Calculated properties

formula, symmetry, theory, unit cell volume [Å³], number of atoms in the cell
GaKSe4Sn, I222, vdW-DF2, 481.6, 14